First-principles data

MgNi2O4 [I41/amd] / DFT (r2SCAN) / largest local moment: 0.85 μ_B / saturation magnetisation μ_0M_s: 0.34 T / abs((N_↑ − N_↓)/(N_↑ + N_↓)) at E_F: 100 % / magnetic energy difference ΔE = E_other − E_FM (lowest-energy other order): 5 meV per magnetic atom
γ′-Ni3Ga / r²SCAN+SOC / orbital moment per Ni atom (M ∥ a): 0.020 μ_B